With r2SCAN, we obtain for Na6CdO4 in P42/nmc a 50 K vibrational entropy of 16 J/(mol K), a 100 K vibrational entropy of 68 J/(mol K), a 200 K vibrational entropy of 184 J/(mol K), a 298 K vibrational entropy of 274 J/(mol K), a 600 K vibrational entropy of 453 J/(mol K) and a 1000 K vibrational entropy of 590 J/(mol K).
With r2SCAN, we obtain for Ca2CuGe3 in Fmmm an E_above_hull of 0.0 meV/atom, a cohesive energy of the solid of 3.88 eV atom⁻¹, a total density of states (TDOS) at E_F of 0.15 per eV per atom, an unrenormalised electronic heat capacity coefficient of 2.10 mJ/(mol K²) and a calculated density of 4.67 g/cm³.